Simulation summary

| Crystal | Space group | Method | E_f [eV/atom] |
|---|---|---|---|
| Pd3TlInSe2 | R-3m | PBE | -0.39 |
| Y₅Ga₃ | P6₃/mcm | PBE | -0.51 |
| LaRhIn2 | Cmcm | PBEsol | -0.67 |
| Na₂CrMoS₄ | R3̄m | r2SCAN | -1.13 |